Computed values

r2SCAN+rVV10 predicts that alpha-germanium monosulfide has a cell volume of 167.5 Å³ and a number of formula units Z of 4. DFT (r2SCAN) predicts that Gd2CrMo2O12 in Pba2 has a unit cell volume (68 atoms) of 1130 Å³ and a volume per atom of 16.62 Å³. HSE06+D3 predicts that monoclinic PbB2Se4 in P21/c, #14 has a unit cell volume (Z = 4) of 579.6 Å³ and a volume per atom of 20.70 Å³. r2SCAN+D3(BJ) predicts that monoclinic ReMoS2Te2 in Cm, #8 has a volume of the unit cell of 516.2 Å³ and a number of atoms in the cell of 24. PBE+D4 predicts that B1 zinc(II) oxide has a volume of the conventional unit cell (8 atoms) of 79.81 Å³ and a volume per atom of 9.977 Å³. DFT (r2SCAN) predicts that rhombohedral Ti3HfC2N2 in R-3m, #166 has a conventional cell volume (hexagonal axes) of 249.7 Å³ and a number of formula units Z of 3. hybrid DFT (HSE06) predicts that MgGeZn2SO3 in Pmm2 has a conventional cell volume (Z = 1) of 133.5 Å³. SevenNet-0 (machine-learned potential) gives hexagonal NiCo4Y in P-6m2, #187 a unit cell volume of 82.96 Å³ and a number of formula units Z of 1. mBEEF predicts that Li2HgSe in Fm-3m has a volume of the conventional unit cell of 297.8 Å³ and a number of formula units Z of 4. rev-vdW-DF2 predicts that monoclinic TlGeF3 in Cm, #8 has a cell volume V of 199.8 Å³ and a number of formula units Z of 2. DFT (r2SCAN) gives cubic tantalum metal in Fm-3m, #225 a cell volume V of 74.47 Å³, a number of atoms in the cell of 4 and a volume per atom of 18.62 Å³. DFT-PBE gives trigonal CuNi2 in P-3m1, #164 a volume of the unit cell of 33.59 Å³ and a number of atoms in the cell of 3. DFT-PBEsol gives rhombohedral V7Ti in R-3m, #166 a unit cell volume (hexagonal axes, Z = 6) of 640.3 Å³. DFT (r2SCAN) predicts that Cs2CuAs in Cmcm has a unit-cell volume (Z = 4) of 561.1 Å³ and a volume per atom of 35.07 Å³. HSE12s gives Sr2Pd4ZnPb3 in P-4m2 a cell volume (Z = 1) of 240.3 Å³. MACE-MPA-0 (machine-learned potential) gives hexagonal Al3CrLa2 in P63/mmc, #194 a unit cell volume of 265.2 Å³ and a number of atoms in the cell of 12. SevenNet-0 (machine-learned potential) gives orthorhombic HfZr2O6 in Immm, #71 a volume of the unit cell (Z = 2) of 201.8 Å³. r2SCAN+SOC predicts that ZrAuGa in P63mc has a cell volume V (6 atoms) of 111.0 Å³. optB88-vdW gives orthorhombic MoTa in Cmmm, #65 a unit cell volume of 67.44 Å³ and a number of formula units Z of 2. PBE+D3(BJ) gives rhombohedral In7P5As2 in R3m, #160 a unit cell volume (hexagonal axes, Z = 3) of 1119 Å³ and a volume per atom of 26.64 Å³. r2SCAN+rVV10 predicts that trigonal SnMg2Br6 in P-31m, #162 has a unit cell volume (Z = 1) of 263.8 Å³ and a volume per atom of 29.31 Å³. DFT (r2SCAN) gives SnPbSeTe in P4/mmm a cell volume (4 atoms) of 125.0 Å³ and a volume per atom of 31.25 Å³. DFT (r2SCAN) gives tetragonal AgMgSr in I4/mmm, #139 a unit cell volume (Z = 4) of 343.2 Å³. hybrid DFT (HSE06) gives monoclinic CdPb3SeTe3 in Cm, #8 a unit cell volume (16 atoms) of 513.2 Å³. r2SCAN+rVV10 predicts that orthorhombic BiLa3O4Br4 in Pmm2, #25 has a volume of the unit cell (12 atoms) of 253.9 Å³ and a volume per atom of 21.16 Å³. DFT (r2SCAN) predicts that B19 RhMo has a unit-cell volume of 58.11 Å³ and a number of formula units Z of 2. rev-vdW-DF2 gives monoclinic MoSeTe in Cm, #8 a unit cell volume of 554.6 Å³ and a number of atoms in the cell of 24. r2SCAN+rVV10 gives trigonal W4SSe7 in P3m1, #156 a cell volume V of 246.8 Å³ and a number of formula units Z of 1. DFT-PBE gives In2B3N4P in Imm2 a unit cell volume of 212.7 Å³ and a number of formula units Z of 2. DFT-PBE predicts that xenotime YPO4 in I41/amd has a unit-cell volume (24 atoms) of 293.5 Å³. r2SCAN+D3(BJ) gives tetragonal Li2ClF in P4/mmm, #123 a unit cell volume of 50.10 Å³ and a number of atoms in the cell of 4. r2SCAN+D3(BJ)-ATM predicts that orthorhombic CBrN in Pmmn, #59 has a cell volume V of 132.1 Å³ and a number of formula units Z of 2.